- SrIrCoSi2 (I-4m2): PBEsol+DMFT Sommerfeld parameter γ 4.590 mJ/(mol K²)
- FeGe2 (I4/mcm), under +4.5% shear between [110] and [001]: PBEsol+DMFT Sommerfeld parameter γ 26.508 mJ/(mol K²)
- NbAl (Cmcm): PBEsol+DMFT Sommerfeld parameter γ 1.668 mJ/(mol K²)
- Mg11Pd4In9 (Cmmm): r²SCAN energy above the convex hull 6 meV atom⁻¹, crystal binding energy relative to isolated atoms 2.72 eV/atom, electronic DOS g(E_F) 0.29 per eV per atom, band value of the electronic specific heat coefficient 16.3 mJ/(mol K²), volumetric mass density 5.85 g/cm^3
- Ru3Cu2Co2 (C2/m): PBEsol+DMFT Sommerfeld parameter γ 37.002 mJ/(mol K²)
- melt-quenched amorphous Al28Mo72: r²SCAN (remark: a learned potential made the glass; some cells are partly ordered) electronic DOS g(E_F) 0.65 per eV per atom, bare linear-in-T coefficient of the electronic specific heat 1.8 ×10⁻⁴ k_B/K per atom
- Sc5MgZr2 (P-1): r²SCAN energy above the convex hull 93 meV atom⁻¹, crystal binding energy relative to isolated atoms 4.08 eV/atom, electronic DOS g(E_F) 1.17 per eV per atom, band value of the electronic specific heat coefficient 22.00 mJ/(mol K²), volumetric mass density 3.72 g/cm^3
- MgMnGa2 (P4/mmm): r²SCAN energy above the convex hull 66 meV atom⁻¹, crystal binding energy relative to isolated atoms 2.80 eV/atom, electronic DOS g(E_F) 0.32 per eV per atom, band value of the electronic specific heat coefficient 3.00 mJ/(mol K²), volumetric mass density 5.60 g/cm^3
- Y2FeGe2 (C2/m): r²SCAN energy above the convex hull 56 meV atom⁻¹, crystal binding energy relative to isolated atoms 4.86 eV/atom, electronic DOS g(E_F) 0.48 per eV per atom, band value of the electronic specific heat coefficient 5.70 mJ/(mol K²), volumetric mass density 6.17 g/cm^3
- Ag3SnI2F6 (C2/m): r²SCAN energy above the convex hull 22 meV atom⁻¹, crystal binding energy relative to isolated atoms 3.22 eV/atom, electronic DOS g(E_F) 0.44 per eV per atom, band value of the electronic specific heat coefficient 12.5 mJ/(mol K²), volumetric mass density 5.70 g/cm^3, formation enthalpy with spin-orbit coupling -1.577 eV/atom
- Hf8Cr (I4/mmm): PBEsol+DMFT Sommerfeld parameter γ 39.447 mJ/(mol K²)
- V6MnNi (Pm-3): r²SCAN energy above the convex hull 21 meV atom⁻¹, crystal binding energy relative to isolated atoms 4.61 eV/atom, electronic DOS g(E_F) 0.88 per eV per atom, band value of the electronic specific heat coefficient 16.56 mJ/(mol K²), volumetric mass density 6.87 g/cm^3
- RuCo4Ni3 (Pmm2): PBEsol+DMFT Sommerfeld parameter γ 112.64 mJ/(mol K²)
- melt-quenched amorphous B7Fe69P24: r²SCAN (remark: a learned potential made the glass) vibrational contribution to the entropy at 300 K 3.18 k_B per atom, vibrational zero-point energy 45.0 meV atom⁻¹
- AgIn3As2Se2 (P-4m2): GGA-PBEsol lowest q = 0 optical phonon frequency ν_opt (minus sign if imaginary) 30.01 cm^-1, linear CTE α_avg (300 K) 4.195 ppm/K, mean Gruneisen parameter ⟨γ⟩ (300 K) 0.480, C_p at 300 K 191.76 J/(mol K), entropy at 298.15 K 332.80 J/(mol K)
- SrMgSbF (P4/nmm): r²SCAN isochoric heat capacity C_V at T = 50 K 30.4 J/(mol K), isochoric heat capacity C_V at T = 100 K 63.2 J/(mol K), isochoric heat capacity C_V at T = 200 K 87.2 J/(mol K), isochoric heat capacity C_V at T = 298 K 93.6 J/(mol K), isochoric heat capacity C_V at T = 600 K 98.0 J/(mol K), isochoric heat capacity C_V at T = 1000 K 99.2 J/(mol K)
- Ag3CrS4 (I-42m): r²SCAN energy above the convex hull 120 meV atom⁻¹, crystal binding energy relative to isolated atoms 3.29 eV/atom, electronic DOS g(E_F) 0.35 per eV per atom, band value of the electronic specific heat coefficient 6.56 mJ/(mol K²), volumetric mass density 4.80 g/cm^3
- Ba5MgAu2 (I4/mcm): r²SCAN energy above the convex hull 20 meV atom⁻¹, crystal binding energy relative to isolated atoms 2.77 eV/atom, electronic DOS g(E_F) 0.89 per eV per atom, band value of the electronic specific heat coefficient 16.80 mJ/(mol K²), volumetric mass density 5.39 g/cm^3, formation enthalpy with spin-orbit coupling -0.429 eV/atom
- BaSr2CaAg (P4/mmm): r²SCAN energy above the convex hull 45 meV atom⁻¹, crystal binding energy relative to isolated atoms 2.21 eV/atom, electronic DOS g(E_F) 0.76 per eV per atom, band value of the electronic specific heat coefficient 9.00 mJ/(mol K²), volumetric mass density 3.17 g/cm^3
- LuMoGe (Pnma): PET-MAD, harmonic, at constant volume, on a structure that the potential relaxed and DFT didn't MLIP harmonic C_V(298 K) 71.1 J/(mol K)
- MgAu2Zn2 (I4/mmm): r²SCAN energy above the convex hull 36 meV atom⁻¹, crystal binding energy relative to isolated atoms 2.63 eV/atom, electronic DOS g(E_F) 0.28 per eV per atom, band value of the electronic specific heat coefficient 3.30 mJ/(mol K²), volumetric mass density 10.47 g/cm^3, formation enthalpy with spin-orbit coupling -0.344 eV/atom
- Sc3CoRu2Ga3 (P-62m): r²SCAN energy above the convex hull 84 meV atom⁻¹, crystal binding energy relative to isolated atoms 4.75 eV/atom, electronic DOS g(E_F) 0.63 per eV per atom, band value of the electronic specific heat coefficient 13.32 mJ/(mol K²), volumetric mass density 6.95 g/cm^3
- HfCoRuSn (F-43m): r²SCAN energy above the convex hull 69 meV atom⁻¹, crystal binding energy relative to isolated atoms 5.63 eV/atom, electronic DOS g(E_F) 0.31 per eV per atom, band value of the electronic specific heat coefficient 2.92 mJ/(mol K²), volumetric mass density 11.89 g/cm^3, formation enthalpy with spin-orbit coupling -0.468 eV/atom
- Ga3OCl5 (P-1): r2SCAN+rVV10, harmonic ratio of the frequencies just above and just below the lowest phonon gap in r2SCAN (1 for a gapless spectrum) 1.07, ZPVE (r²SCAN) 37.2 meV atom⁻¹, vib. entropy (298 K, r2SCAN) 333.0 J/(mol K)